DFT results

Crystal & Symmetry & Theory & Result \\
\hline
Eu(SH)I & No. 186 & r2SCAN+rVV10 & mean Bader charge (Eu) 1.51 e; mean Bader charge (H) -0.01 e; mean Bader charge (S) -0.76 e; mean Bader charge (I) -0.75 e \\
RaSrY$_4$O$_8$ & No. 26 & r²SCAN & mean Bader charge (Ra) 1.54 e; mean Bader charge (Sr) 1.58 e; mean Bader charge (Y) 2.19 e; mean Bader charge (O) -1.49 e \\